DFT results

* Heusler Cu2HfAl [#225]: r2SCAN cell volume V 232.8 Å³, number of atoms in the cell 16
* LiCa2Mg2B3N6 [#69]: PBEsol cell volume V (Z = 4) 625.9 Å³
* indium silicide In2Si [#225]: PBEsol cell volume V 294.8 Å³, number of atoms in the cell 12, volume per atom 24.57 Å³
* InNi2Sn intermetallic [#123]: r2SCAN+rVV10 cell volume V 60.33 Å³, number of atoms in the cell 4
* MoW2Pt6Cu3 [Cmmm]: r2SCAN cell volume V (24 atoms) 344.1 Å³
* potassium lutetium oxide KLu3O5 [#31]: r2SCANh cell volume V (Z = 2) 261.0 Å³
* cadmium mercury beryllium sulfide Cd2HgBe2S5 [#160]: HSE06 cell volume V (hexagonal axes, Z = 3) 624.0 Å³
* scandium germanide Sc5Ge3 [#193]: r2SCAN cell volume V 321.9 Å³, number of atoms in the cell 16, volume per atom 20.12 Å³
* Fe3Ga4 intermetallic [#12]: r2SCAN cell volume V 575.4 Å³, number of atoms in the cell 42, volume per atom 13.70 Å³
* barium molybdenum sulfide Ba3MoS6 [#12]: PET-MAD-S 1.6 (machine-learned potential) cell volume V 564.7 Å³, number of formula units Z 2
* MgScCu2 intermetallic [#123]: r2SCAN cell volume V (Z = 1) 64.95 Å³
* Sr2HfTiO6 [I4/m]: SevenNet-0 (machine-learned potential) cell volume V 261.5 Å³, number of formula units Z 2
* calcium palladium gallium silicide CaPdGa2Si [#107]: HSE06 cell volume V 185.5 Å³, number of formula units Z 2
* Lu2Te3 [C2/m]: r2SCAN+D4 cell volume V (40 atoms) 1326 Å³
* orthorhombic HgO: PBE+D3(BJ) cell volume V 137.6 Å³, number of atoms in the cell 8, volume per atom 17.21 Å³
* N2O [#62]: optB86b-vdW cell volume V (Z = 4) 187.3 Å³
* zinc gallium hafnium sulfide ZnGa2HfS6 [#2]: r2SCAN+rVV10 cell volume V 838.8 Å³, number of formula units Z 4
* silver tin titanium sulfide Ag2SnTiS4 [#31]: PBEsol cell volume V (16 atoms) 368.8 Å³, volume per atom 23.05 Å³
* niobium zirconium titanium silicide NbZr2TiSi4 [#6]: SevenNet-0 (machine-learned potential) cell volume V (Z = 1) 132.3 Å³
* yttrium indium aluminum nitride YInAlN3 [#44]: PBE cell volume V (12 atoms) 146.5 Å³
* palladium zirconium telluride PdZr2Te4 [#12]: r2SCAN+rVV10 cell volume V 368.1 Å³, number of formula units Z 2
* vanadium chromium gallium nitride VCrGaN [#62]: r2SCAN cell volume V (16 atoms) 186.9 Å³, volume per atom 11.68 Å³
* LuTeI [#160]: r2SCAN+rVV10 cell volume V (hexagonal axes, 9 atoms) 327.6 Å³
* CdZn3Se3Te [#160]: HSE06 cell volume V (hexagonal axes) 623.6 Å³, number of formula units Z 3
* GaAlNAs [#156]: PET-OMat-S (machine-learned potential) cell volume V (Z = 1) 68.19 Å³, volume per atom 17.05 Å³
* ordered Cd0.25Zn0.75Te [#25]: MACE-MPA-0 (machine-learned potential) cell volume V (8 atoms) 251.8 Å³
* SrCaAu2Ga2 intermetallic [#164]: BEEF-vdW cell volume V 146.6 Å³, number of formula units Z 1
* Ra2SrS3 [Immm]: PET-MAD-S 1.6+D3(BJ) (machine-learned potential) cell volume V (12 atoms) 388.9 Å³
* CuCo2Ni intermetallic [#119]: LDA cell volume V (8 atoms) 81.88 Å³
* Cu7HgW8O32 [C2]: r2SCAN+U cell volume V (96 atoms) 1074 Å³, volume per atom 11.19 Å³
* GeAs [C2/m]: r2SCAN cell volume V 635.0 Å³, number of formula units Z 12
* TaAu3 intermetallic [#123]: PET-OMat-S (machine-learned potential) cell volume V (4 atoms) 71.42 Å³